First-principles data

According to PET-OMat-S (machine-learned potential), YHfN2 (space group R-3m, rhombohedral) (remark: without LO-TO splitting) has a highest Γ-point phonon frequency of 535 cm⁻¹.

At the r2SCAN+rVV10 level, RbLiGe (space group C2/m, monoclinic) shows a relaxation strain of the exfoliated layer of 0.8 %, a layer-to-layer distance in the crystal of 11.81 Å and a minimum interatomic separation between neighbouring layers of 5.40 Å.

According to r2SCAN+rVV10, TaON(100) with a cubic ZrO2(110) overlayer has an ideal work of separation (W_sep) of 1.54 J m-2, a smallest cross-interface atomic separation of 1.83 Å and an interfacial dipole shift of -0.681 eV.

According to DFT (r2SCAN), ScMgSn (space group Pnma, orthorhombic) has an EFG tensor eigenvalue V_zz for Sc of -0.76 ×10²¹ V/m², a scandium electric field gradient (EFG) asymmetry parameter of 0.02, a modulus of the scandium nuclear quadrupole coupling e²Qq/h of 4.04 MHz, a highest NQR transition frequency for Sc of 0.867 MHz, an EFG tensor eigenvalue V_zz for Mg of 0.24 ×10²¹ V/m² and a magnesium electric field gradient (EFG) asymmetry parameter of 0.94.